According to PBEsol, triclinic ZnInAlSe3Te (space group P1, no. 1) has a calculated smallest valence-to-conduction band gap at the same k-point of 1.146 eV. At the HSE06 level, the (100) face of tetragonal Ta2AlO6 (space group P42/mnm, no. 136) (9.3 Å thin film) shows a calculated smallest valence-to-conduction band gap at the same k-point of 1.826 eV. According to HSE06, tetragonal Na5CuO2Te (space group P4/mmm, no. 123) (+3.6% shear deformation between [100] and [001]) has a calculated smallest valence-to-conduction band gap at the same k-point of 2.921 eV, a harmonic mean of the directional hole effective masses of 0.842 m₀, a strain-induced change in total energy of 0.906 meV/atom and a shear stress component of 0.404 GPa. At the HSE06+D3(BJ) level, orthorhombic SnP (space group Cmc21, no. 36) shows a calculated smallest valence-to-conduction band gap at the same k-point of 1.308 eV. According to evGW0@r2SCAN, monoclinic SrC2N2Se2 (space group C2/c, no. 15) has a calculated smallest valence-to-conduction band gap at the same k-point of 6.118 eV. At the HSE06 level, rhombohedral ordered Mg0.2Hg0.8Se (space group R3m, no. 160) (using the MgCd4Se5 cell parameters) shows a calculated smallest valence-to-conduction band gap at the same k-point of 0.282 eV. According to HLE17, Pb4CdS2Se3 (space group R3m) has a calculated smallest valence-to-conduction band gap at the same k-point of 1.208 eV. According to PBEsol+D3(BJ), tetragonal ordered Sn0.5Ge0.5O2 (space group I-4m2, no. 119) (external pressure of 20 GPa) has a calculated smallest valence-to-conduction band gap at the same k-point of 2.750 eV. At the HSE06 level, Ba2MgP2 (space group Cmc21) shows a calculated smallest valence-to-conduction band gap at the same k-point of 1.853 eV. At the HSE06 level, Mg2CdP2 (space group P3m1) (on the lattice of Mg2ZnP2) shows a calculated smallest valence-to-conduction band gap at the same k-point of 2.158 eV. According to HSE06+D3, monoclinic C14H24Ge2 (space group C2/m, no. 12) has a calculated smallest valence-to-conduction band gap at the same k-point of 5.813 eV. At the HSE06 level, triclinic YIn2ScO6 (space group P1, no. 1) (using the La2YScO6 cell parameters) shows a calculated smallest valence-to-conduction band gap at the same k-point of 3.161 eV. At the HSE06 level, tetragonal B5PBi2Sb2 (space group I-4m2, no. 119) (remark: doubtful) shows a calculated smallest valence-to-conduction band gap at the same k-point of 0.324 eV. At the HSE06 level, rhombohedral K3AuSe2 (space group R-3c, no. 167) shows a calculated smallest valence-to-conduction band gap at the same k-point of 3.218 eV. At the optB88-vdW level, cubic TaNiGa (space group F-43m, no. 216) shows a calculated smallest valence-to-conduction band gap at the same k-point of 0.226 eV. At the HSE06 level, cubic Ba2AlTaO6 (space group Fm-3m, no. 225) shows a calculated smallest valence-to-conduction band gap at the same k-point of 5.231 eV, a shear modulus (VRH average) of 104.0 GPa, a VRH Young's modulus of 261.1 GPa, a ν_VRH of 0.255, a longitudinal sound velocity vl (polycrystalline) of 6.441 km/s and a polycrystalline shear wave velocity of 3.692 km/s. According to SCAN+rVV10, TlNbOBr4 (space group C2) (at 1 GPa) has a calculated smallest valence-to-conduction band gap at the same k-point of 1.558 eV. According to PBEsol, orthorhombic AlB2PAs2 (space group Imm2, no. 44) (external pressure of 15 GPa) (remark: doubtful: the gap is so narrow that the bands may be crossed or inverted) has a calculated smallest valence-to-conduction band gap at the same k-point of 0.843 eV. At the GW (G0W0@HSE06) level, cubic KAg3ZrSe4 (space group P-43m, no. 215) shows a calculated smallest valence-to-conduction band gap at the same k-point of 3.148 eV. At the PBEsol+U level, SrZrP2O8 (space group C2/m) shows a calculated smallest valence-to-conduction band gap at the same k-point of 4.111 eV. According to Hartree-Fock, pyrite-type PbO2 (space group Pa-3) (+1% uniaxial strain along [111]) has a calculated smallest valence-to-conduction band gap at the same k-point of 6.783 eV. At the LDA level, monoclinic C3H2F6O4S2 (space group P21, no. 4) shows a calculated smallest valence-to-conduction band gap at the same k-point of 5.459 eV. At the PBEsol level, tetragonal Cs2NiH4 (space group I4/mmm, no. 139) shows a calculated smallest valence-to-conduction band gap at the same k-point of 1.391 eV. At the TASK level, rhombohedral NaLuPo2 (space group R-3m, no. 166) (uniaxially strained by +1.6% along [11-20]) shows a calculated smallest valence-to-conduction band gap at the same k-point of 3.216 eV. According to r2SCAN+SOC, the (11-20) surface of GaAl4P2As3 (space group R3m) (4.0 Å film) has a calculated smallest valence-to-conduction band gap at the same k-point of 2.456 eV. According to sX-LDA, SnCdSe2 (space group P63mc) (on the lattice of SnZnSe2) (remark: doubtful: the gap is so narrow that the bands may be crossed or inverted) has a calculated smallest valence-to-conduction band gap at the same k-point of 0.268 eV. According to HISS, Ga4Al3As7 (space group R3m) has a calculated smallest valence-to-conduction band gap at the same k-point of 2.226 eV and a harmonic mean of the directional hole effective masses of 0.224 m₀. At the evGW0@r2SCAN level, triclinic KB3S5 (space group P1, no. 1) (uniaxially strained by -1.2% along [010]) shows a calculated smallest valence-to-conduction band gap at the same k-point of 4.648 eV. According to EV93, triclinic AuPbAsO4 (space group P-1, no. 2) has a calculated smallest valence-to-conduction band gap at the same k-point of 2.406 eV. According to evGW0@r2SCAN, tetragonal ordered Mg0.25Cd0.25Hg0.5Se (space group I-42m, no. 121) (uniaxially strained by -1.6% along [100]) has a calculated smallest valence-to-conduction band gap at the same k-point of 0.955 eV. According to HSE06+D3(BJ), monoclinic Nb2Te9 (space group C2/c, no. 15) (using the V2Te9 cell parameters) has a calculated smallest valence-to-conduction band gap at the same k-point of 0.751 eV. At the WC level, rhombohedral Mg2LuNbO6 (space group R3, no. 146) shows a calculated smallest valence-to-conduction band gap at the same k-point of 3.712 eV.